Ba5N2SeS (space group Cm, monoclinic); r2SCAN; volume of the unit cell: 550.1 Å³; number of atoms in the cell: 18
Mg2AsN3 (space group Cmc2_1, orthorhombic); MACE-MPA-0 (machine-learned potential); volume of the unit cell (Z = 4): 299.0 Å³; volume per atom: 12.46 Å³
pyrite-type MgF2; LDA; volume of the unit cell: 114.9 Å³; number of atoms in the cell: 12
Mg2Zn3CdO6 (space group Cm, monoclinic); PBEsol; volume of the unit cell: 300.6 Å³; number of formula units Z: 2
BeO (space group F-43m); r2SCAN; volume of the unit cell: 54.72 Å³; number of formula units Z: 4
CaCr3O7 (space group Pmmn, orthorhombic); PBE+U; volume of the unit cell: 288.9 Å³; number of formula units Z: 2; volume per atom: 13.13 Å³
BeZn3Te4 (space group I-42m, tetragonal); PBEsol; volume of the unit cell: 421.7 Å³; number of formula units Z: 2; volume per atom: 26.35 Å³
Li2TiO3 (space group C2/c); rigid-ion Morse (force field); volume of the unit cell (Z = 4): 213.8 Å³; volume per atom: 8.909 Å³
magnetite (Fe3O4) (space group Fd-3m, cubic); r2SCAN; volume of the unit cell (56 atoms): 582.1 Å³; volume per atom: 10.40 Å³
NaMgFeF6 (space group P321, trigonal); r²SCAN+U; volume of the unit cell: 328.6 Å³; number of atoms in the cell: 27
ZrNi4P2 (space group P4_2/mnm, tetragonal); r2SCAN; volume of the unit cell (Z = 2): 168.6 Å³
La4S4TeSe (space group C2/m, monoclinic); LDA; volume of the unit cell: 655.1 Å³; number of formula units Z: 2; volume per atom: 32.76 Å³
FeBe3 (space group P4/mmm, tetragonal); rVV10 (remark: not the ground state); volume of the unit cell: 33.88 Å³; number of atoms in the cell: 4
CoMnFeRuO6 (space group R3, rhombohedral); r²SCAN+U; volume of the unit cell (hexagonal axes): 314.4 Å³; number of formula units Z: 3
TiMo2AlC2 MAX phase; PET-MAD-S 1.6 (machine-learned potential); volume of the unit cell: 146.5 Å³; number of formula units Z: 2
NbV4Ni (space group F-43m); r2SCAN; volume of the unit cell (Z = 4): 335.3 Å³
Nb2ZnCl6 (space group C2/m, monoclinic); r²SCAN+D3(BJ)+SOC; volume of the unit cell (Z = 2): 370.6 Å³
TiCr5Ga2 (space group P-4m2); PET-OMat-S (machine-learned potential); volume of the unit cell: 101.9 Å³; number of atoms in the cell: 8
VTaNbC3 (space group P3m1, trigonal); LDA; volume of the unit cell: 60.74 Å³; number of atoms in the cell: 6; volume per atom: 10.12 Å³
Ba2Cd3Ag (space group R-3m, rhombohedral); r2SCAN; volume of the unit cell (hexagonal axes, Z = 3): 529.2 Å³
rhombohedral K2Sn2O3 (space group R-3m, rhombohedral); r²SCAN+rVV10; volume of the unit cell (hexagonal axes, Z = 3): 435.5 Å³
half-Heusler MnNiSb (space group F-43m, cubic); r²SCANh; volume of the unit cell (Z = 4): 205.4 Å³
IrCo2Al3 (space group P4/mmm); HSE03 (remark: doubtful); volume of the unit cell (Z = 1): 73.24 Å³
Mg2Sn2P3As (space group C2); SCAN0; volume of the unit cell: 401.2 Å³; number of formula units Z: 2